First-principles data

YMnSn2 (space group Pbam, no. 55) was studied in r²SCAN, where its Y 4d partial density of states at the Fermi level per eV per Y atom equals 0.62, its Mn 3d partial density of states at the Fermi level per eV per Mn atom equals 0.51, its Sn 5s partial density of states at the Fermi level per eV per Sn atom equals 0.029 and its Sn 5p partial density of states at the Fermi level per eV per Sn atom equals 0.29. Ta2NbTe2Se4 (space group P3m1, no. 156) was studied in r2SCAN+rVV10, where its Ta 5d partial density of states at the Fermi level per eV per Ta atom equals 0.92, its Nb 4d partial density of states at the Fermi level per eV per Nb atom equals 0.77, its Te 5s partial density of states at the Fermi level per eV per Te atom equals 0.003, its Te 5p partial density of states at the Fermi level per eV per Te atom equals 0.35 and its Se 4p partial density of states at the Fermi level per eV per Se atom equals 0.11. Sr3Pd3Sb (space group Cmcm, no. 63) was studied in r²SCAN, where its Sr 4d partial density of states at the Fermi level per eV per Sr atom equals 0.60, its Pd 4d partial density of states at the Fermi level per eV per Pd atom equals 0.26, its Sb 5s partial density of states at the Fermi level per eV per Sb atom equals 0.042 and its Sb 5p partial density of states at the Fermi level per eV per Sb atom equals 0.60. Within r²SCAN, Y4As3P (space group Cmmm) is found to have an Y 4d partial density of states at the Fermi level per eV per Y atom of 0.075, an As 4s partial density of states at the Fermi level per eV per As atom of 0.00, an As 4p partial density of states at the Fermi level per eV per As atom of 0.074 and a P 3p partial density of states at the Fermi level per eV per P atom of 0.063. Within r²SCAN, Mo2FeNi (space group P4/mmm, no. 123) is found to have a Mo 4d partial density of states at the Fermi level per eV per Mo atom of 0.62, a Fe 3d partial density of states at the Fermi level per eV per Fe atom of 0.73 and a Ni 3d partial density of states at the Fermi level per eV per Ni atom of 0.65. Within r²SCAN, SrAuGa2Sn (space group Imm2, no. 44) is found to have a Sr 4d partial density of states at the Fermi level per eV per Sr atom of 0.23, an Au 5d partial density of states at the Fermi level per eV per Au atom of 0.078, a Ga 4s partial density of states at the Fermi level per eV per Ga atom of 0.065, a Ga 4p partial density of states at the Fermi level per eV per Ga atom of 0.30, a Sn 5s partial density of states at the Fermi level per eV per Sn atom of 0.052 and a Sn 5p partial density of states at the Fermi level per eV per Sn atom of 0.27. RuIr5Ga6 (space group Immm, no. 71) was studied in r²SCAN, where its Ru 4d partial density of states at the Fermi level per eV per Ru atom equals 0.21, its Ir 5d partial density of states at the Fermi level per eV per Ir atom equals 0.17, its Ga 4s partial density of states at the Fermi level per eV per Ga atom equals 0.040 and its Ga 4p partial density of states at the Fermi level per eV per Ga atom equals 0.050. Within r²SCAN, Fe2AlGe (space group P4/mmm, no. 123) is found to have a Fe 3d partial density of states at the Fermi level per eV per Fe atom of 1.07, an Al 3p partial density of states at the Fermi level per eV per Al atom of 0.12, a Ge 4s partial density of states at the Fermi level per eV per Ge atom of 0.007 and a Ge 4p partial density of states at the Fermi level per eV per Ge atom of 0.13. LaCeCu2Bi2Sb2 (space group P4mm, no. 99) was studied in r2SCAN+rVV10, where its La 5d partial density of states at the Fermi level per eV per La atom equals 0.21, its La 4f partial density of states at the Fermi level per eV per La atom equals 0.086, its Ce 5d partial density of states at the Fermi level per eV per Ce atom equals 0.19, its Ce 4f partial density of states at the Fermi level per eV per Ce atom equals 0.96, its Cu 3d partial density of states at the Fermi level per eV per Cu atom equals 0.071 and its Bi 6s partial density of states at the Fermi level per eV per Bi atom equals 0.037. Within r²SCAN, Nb5Ru6Sb (space group Immm) is found to have a Nb 4d partial density of states at the Fermi level per eV per Nb atom of 0.69, a Ru 4d partial density of states at the Fermi level per eV per Ru atom of 0.57, a Sb 5s partial density of states at the Fermi level per eV per Sb atom of 0.055 and a Sb 5p partial density of states at the Fermi level per eV per Sb atom of 0.27. Within r²SCAN, Sc3AgGa3 (space group C2/m, no. 12) is found to have a Sc 3d partial density of states at the Fermi level per eV per Sc atom of 1.07, an Ag 4d partial density of states at the Fermi level per eV per Ag atom of 0.085, a Ga 4s partial density of states at the Fermi level per eV per Ga atom of 0.018 and a Ga 4p partial density of states at the Fermi level per eV per Ga atom of 0.34. Within r²SCAN, DyFe2B2 (space group I4/mmm, no. 139) is found to have a Dy 5d partial density of states at the Fermi level per eV per Dy atom of 0.27, a Fe 3d partial density of states at the Fermi level per eV per Fe atom of 0.48 and a B 2p partial density of states at the Fermi level per eV per B atom of 0.15.